Simulation summary

DFT (r2SCAN) predicts that calcium hafnium oxide (Ca2HfO4) [Pbca] has an a-axis hole effective mass of 4.6 mₑ, a hole effective mass along the b axis of 8.2 mₑ and a hole mass parallel to the c-axis of 8.3 mₑ. r2SCAN+U gives barium manganese ruthenium oxide (Ba4MnRuO8) [Cmmm] a hole mass parallel to the c-axis of 0.39 mₑ and an a-axis hole effective mass of 0.39 mₑ. r2SCAN+U predicts that YCoO3 (yttrium cobaltite) [Pnma] has an a-axis hole effective mass of 4.9 mₑ, a hole effective mass along the b axis of 5.7 mₑ and a hole mass parallel to the c-axis of 9.0 mₑ. DFT (r2SCAN) predicts that Ag3SbS3 (silver thioantimonite) [P21/c] has a valence-band hole effective mass at an angle of 2° to a of 0.97 mₑ, a hole effective mass along the b axis of 1.6 mₑ and a hole effective mass at 2° from the c* axis of 2.0 mₑ. r2SCAN+rVV10 predicts that rubidium gadolinium terbium sulfide (Rb2GdTbS4) [P-3m1] has an in-plane (ab) hole effective mass of 0.78 mₑ and a hole mass parallel to the c-axis of 40 mₑ. DFT (r2SCAN) predicts that BaB2S4 [Cccm] has a hole effective mass along the b axis of 0.76 mₑ, an a-axis hole effective mass of 1.1 mₑ and a hole mass parallel to the c-axis of 1.2 mₑ. DFT (r2SCAN) predicts that silver aluminum titanium sulfide (Ag2AlTi2S6) [C2/m] has a hole effective mass along the b axis of 1.1 mₑ, a valence-band hole effective mass at an angle of 14° to a of 13 mₑ and a hole effective mass at 14° from the c* axis of 30 mₑ. r2SCAN+rVV10 gives francium lithium manganese sulfide (FrLiMnS2) [I-4m2] an in-plane (ab) hole effective mass of 1.5 mₑ and a hole mass parallel to the c-axis of 1.4 mₑ.